Simulation summary

Calculations on the Mn₂Co₃Ga (001) surface in #71 with RPBE (remark: on (001), next to Co and Mn) yield a RPBE activation energy for N₂ dissociation from the gas phase of 1.15 eV, a DFT-RPBE N₂ dissociation barrier relative to the adsorbed molecule of 1.40 eV and a DFT-RPBE transition state energy for dissociative chemisorption of N₂ of 1.155 eV. Calculations on 193Ir Mössbauer spectroscopy of Nb₃Ru₃Ir₂ in #47 with r²SCAN yield an Ir IS vs. Ir metal of 1.27 mm/s. Calculations on RhPdP in P4/nmm (on the lattice of RhPdAs) with HSE yield an elastic modulus C33 of 215.8 GPa, an elastic modulus C44 of 16.66 GPa and a ν (Hill average) of 0.314. Calculations on UNi₅Al₂ in #139 with DFT-LDA yield a volume per atom of 12.3 Å³/atom. With r²SCAN, we obtain for Sr2AgAu6Zn in C2/m a ħω_p of 4.15 eV, a √⟨v_F²⟩ of 6.69 ×10⁵ m/s, a resistivity–mean free path product (ρλ) of 19.8 ×10⁻¹⁶ Ω m², an ωp,min of 3.42 eV, a largest principal value of ωp of 4.92 eV and a resistivity–mean free path product along the best axis of 14.4 ×10⁻¹⁶ Ω m². With r²SCAN, we obtain for K₂Cd(N₃)₄ in #12 a dNN(N–N) of 1.15 angstrom, a shortest Cd–N distance of 2.33 angstrom and a shortest K–N distance of 2.80 angstrom. With SOGGA11, we obtain for BaV₂P₂ in #139 a heat of formation of -1.00 eV atom⁻¹. With r2SCAN+U, we obtain for Ba₃Mn₂Ge₄O₁₄ in #5 a m*h,b of 2.0 m0. With r²SCAN, we obtain for NiPdCuGa in #119 a main component Vzz of the EFG tensor at Ni of 3.13 ×10²¹ V/m², a ηQ(Ni) of 0.00, an abs(CQ) for Ni of 12.2 MHz, a highest-frequency Ni NQR line of 6.12 MHz, a main component Vzz of the EFG tensor at Pd of 4.70 ×10²¹ V/m² and a ηQ(Pd) of 0.00. With optB88-vdW, we obtain for neutral N at an interstitial site (Nᵢ) in Sr₅Ge₂Si in #140 (32-atom cell) an electronic DOS in a window of about ±0.4 eV centered on the Fermi energy of 0.630 states/eV per atom. With r2SCAN+rVV10, we obtain for amorphous Zn-doped In₂O₃ (23 cation % Zn) (remark: a learned potential made the glass) a phonon heat capacity Cv(500 K) in the harmonic approximation of 0.434 J/g·K and a phonon heat capacity Cv(600 K) in the harmonic approximation of 0.445 J/g·K. Calculations on Mg3Au8 in C2/m with r²SCAN yield a ħω_p of 6.69 eV, a √⟨v_F²⟩ of 10.6 ×10⁵ m/s, a resistivity–mean free path product (ρλ) of 12.3 ×10⁻¹⁶ Ω m², an ωp,min of 5.90 eV, a largest principal value of ωp of 7.77 eV and a resistivity–mean free path product along the best axis of 9.39 ×10⁻¹⁶ Ω m². With r2SCAN shifted to the HSE06 gap, we obtain for Sr₆La₂Al₅Ta₃O₂₄ in #166 a static index of refraction (electronic only) of 1.99, an electronic contribution to the dielectric constant of 3.96, a refractive index at 589 nm of 2.03, a long-wavelength refractive-index anisotropy of 0.007, a Δn at 589 nm of 0.008 and an Abbe value of 40. Calculations on the SiO₂(100) (I4̄2d)/CdS(110) (F4̄3m) interface with r2SCAN+rVV10 yield a d_min (film–substrate) of 2.13 angstrom. Calculations on Sr₇La in #225 with r²SCAN yield an average Bader volume of Sr of 47.1 Å^3 and an average Bader volume of La of 107.5 Å^3. Calculations on CeHTe in #187 with r²SCAN yield an E_above_hull of 0.0 meV/atom, an atomization energy per atom of 4.25 eV atom⁻¹, a theoretical density of 6.69 g/cm3 and a formation enthalpy with spin-orbit coupling of -1.387 eV atom⁻¹. With HSE, we obtain for half-Heusler titanium nickel tin in #216 an electronic contribution to the dielectric constant of 20.7, a refractive index n of 4.55, a birefringence magnitude of 0.000, a normal-incidence reflectivity from ε∞ of 0.409 and an electronic polarisability of 10.7 Å³ per formula unit. Calculations on PbFCl-type lanthanum fluoride sulfide with r²SCAN yield a mean on-site force constant Φii of La of 142 N/m, a mean on-site force constant Φii of S of 101 N/m and a mean on-site force constant Φii of F of 71 N/m. With r²SCAN, we obtain for La2TiP2N6 in R-3m an E_above_hull of 80 meV/atom, an atomization energy per atom of 5.72 eV atom⁻¹ and a theoretical density of 5.62 g/cm3. With r²SCAN, we obtain for Y₂ScInS₆ in #146 (remark: signs depend on the cell's orientation) a frequency-doubling coefficient d22 of 9.67 pm/V, a frequency-doubling coefficient d33 of -7.75 pm/V, a frequency-doubling coefficient d31 of 3.81 pm/V and a frequency-doubling coefficient d11 of 0.35 pm/V. Calculations on the FeNi(001) (P4/mmm)/CaWO₄(001) (I4₁/a) interface with r2SCAN+rVV10 yield a d_min (film–substrate) of 2.01 angstrom and a potential step due to the interface dipole of 0.60 eV. Calculations on CrGa2Te4 in P-3m1 with rVV10 yield a volume per atom of 30.6 Å³/atom. With r2SCAN shifted to the HSE06 gap + spin-orbit coupling, we obtain for K4Pa3TaN8 in R-3m a calculated absorption threshold measured from the band-gap energy of 0.41 eV, a direct optical absorption onset E_onset at 10 μm⁻¹ of 3.24 eV, a linear absorption coefficient (direct transitions, 589 nm) of 0.00 per μm and a η_max of an ideal 0.5 μm thick solar cell (direct transitions only) of 7.6 %. Calculations on CaGa₈ in #139 with r²SCAN yield an ε2 at 0.5 eV excluding the intraband (Drude) term of 163, an ε2 at 0.75 eV excluding the intraband (Drude) term of 105, an ε2 at 1 eV excluding the intraband (Drude) term of 81, an ε2 at 1.25 eV excluding the intraband (Drude) term of 83, an ε2 at 1.5 eV excluding the intraband (Drude) term of 75 and an ε2 at 2 eV excluding the intraband (Drude) term of 37. Calculations on MnCu8Zn2 in P-1 with r²SCAN yield an average Bader volume of Mn of 11.3 Å^3, an average Bader volume of Cu of 12.2 Å^3 and an average Bader volume of Zn of 11.9 Å^3. With r²SCAN, we obtain for CaRhF₆ in #12 a main component Vzz of the EFG tensor at Ca of -1.55 ×10²¹ V/m², a ηQ(Ca) of 0.14, an abs(CQ) for Ca of 1.52 MHz, a highest-frequency Ca NQR line of 0.326 MHz, a main component Vzz of the EFG tensor at Rh of -26.6 ×10²¹ V/m² and a ηQ(Rh) of 0.01. With r2SCAN + spin-orbit coupling, we obtain for Cs₂Ag₂PdBr₆ in #12 a SOC-induced valence-band spin splitting of 0.00 meV, a linear spin-splitting coefficient for holes of 0.00 eV Å, a conduction band spin-splitting energy of 0.00 meV and a spin-splitting parameter α of the conduction band of 0.00 eV Å. Calculations on the N-Zr pair (N_O–Zr_Ga) in beta-gallium(III) oxide in #12 with HSE (remark: shallow levels aren't counted) yield a lowest stable charge state of 0 e. Calculations on TaMoAu2 in Pmmm with DFT-LDA yield an electronic DOS in a window of about ±0.2 eV centered on the Fermi energy of 0.917 states/eV per atom and an average band velocity magnitude at EF of 4.202 10⁵ m/s. With vdW-DF3-opt1, we obtain for La₂Rh₃Zn in #166 a heat of formation of -0.71 eV atom⁻¹. With r2SCAN+rVV10, we obtain for Rb₃NpSb₂Te₆ in #12 a hole effective mass mh* normal to the (001) plane of 26 m0 and a m*h,b of 42 m0. With r2SCAN+rVV10, we obtain for K₃NaTh₂Se₆ in #12 a volume per atom of 30.7 Å³/atom.